Computed values

Calculations on TaFe [Pm-3m, cubic] (spins up-up-down-down) with PBEsol yield a nearest-neighbor distance averaged over all atoms of 2.621 Å.